stannite Ag2ZnSnS4 | Boltzmann equation in r2SCAN+rVV10 | share of the lattice thermal conductivity that is tunnelling between modes in r2SCAN with dispersion forces at 300 K: 11.91 % | ratio of the best direction's lattice thermal conductivity to the worst's at 300 K by the Boltzmann equation in r2SCAN: 2.12 | lattice thermal conductivity in its worst direction at 300 K by the Boltzmann equation in r2SCAN: 0.66 W/(m K) | mean width of the phonons, as a share of their frequency, in r2SCAN with dispersion forces at 300 K: 4.7 % | mean lattice thermal conductivity at 300 K by the Boltzmann equation in r2SCAN: 1.16 W/(m K)